Computed values

DD-PBE0 predicts that triclinic CdS2O7 [P-1, triclinic] has a calculated electronic band gap of 8.82 eV.